First-principles data

Gd3MnAlS7 (P63, No. 173) by DFT-r2SCAN -> mean spins as shares of the whole spin (Gd) 6.99 μB, mean spins as shares of the whole spin (Mn) 4.76 μB